First-principles data

compound, space group, system, functional, remark, net spin magnetization integrated over the cell [μB], highest spin moment of any atom [μB]
MnSe, "Pmm2, No. 25", "silver at the manganese position (7-fold site), substituted fraction x = 1/12", GGA-PBEsol, "doubtful: the moment doesn't fit the electron count, so bands are partly filled on this k-mesh", 4.125, 3.715
K3F2Br, "Immm, No. 71", "selenium at the bromine position, substituted fraction x = 1/5", r²SCAN, -, 1, 0.818
Mg2Zn6S5Se3, "P3m1, No. 156", "gallium at the zinc position (site 3 of 6), substituted fraction x = 1/18", r²SCAN, "doubtful: the moment doesn't fit the electron count, so bands are partly filled on this k-mesh", 0.875, 0.244
cubic Zn3N2, -, "germanium at the nitrogen position (site 1 of 2), substituted fraction x = 1/16", r2SCAN+rVV10, -, 1.074, 0.256
wurtzite ZnSe, "P6_3mc, No. 186", "platinum at the zinc position, substituted fraction x = 1/18", DFT-LDA, -, 0.000, 0.000
pyrochlore Ca2Nb2O7, -, "scandium at the niobium position, substituted fraction x = 1/8", GGA-PBEsol, -, 1.913, 0.361
BaSrGeSe4, P21/m, "Bi substituting for Ge, 1 in 4", GGA-PBEsol, -, 1, 0.203
Ti2NbVO8, "Immm, No. 71", "ruthenium at the titanium position, substituted fraction x = 1/8", r²SCAN, doubtful, 6, 1.455